Calculated properties

[HSE06+SOC] orthorhombic Y2Se3 (Fddd): undoped Seebeck coefficient (a, 900 K) = -414 μV/K, undoped Seebeck coefficient (b, 900 K) = -410 μV/K, undoped Seebeck coefficient (c, 900 K) = -345 μV/K
[HSE06+SOC] monoclinic SnSrS2 (P21/c): undoped Seebeck coefficient (900 K) = -41 μV/K
[r2SCAN+SOC] monoclinic Ba3Ge2N2 (P21/m) (remark: The undoped crystal's own electrons and holes change the coefficient by 10 μV/K or more up to 10²¹ per cm³ at 300 K, up to 10²¹ at 600 K and up to 10²¹ at 900 K, and the second set's often at heavier doping and lower temperature too. Those values, of which some even have their sign reversed, hang on the overlap, and on giving electrons and holes the same relaxation time. r2SCAN can close a real gap. HSE06 gives these bands no gap): undoped Seebeck coefficient (best conducting, 300 K) = -7 μV/K, undoped Seebeck coefficient (best conducting, 600 K) = -14 μV/K, undoped Seebeck coefficient (best conducting, 900 K) = -22 μV/K, undoped Seebeck coefficient (second, 300 K) = -1 μV/K, undoped Seebeck coefficient (second, 600 K) = -5 μV/K, undoped Seebeck coefficient (second, 900 K) = -11 μV/K
[r2SCAN+SOC] CuAu-ordered AlCuSe2: undoped Seebeck coefficient (a, 900 K) = -442 μV/K, undoped Seebeck coefficient (c, 900 K) = -647 μV/K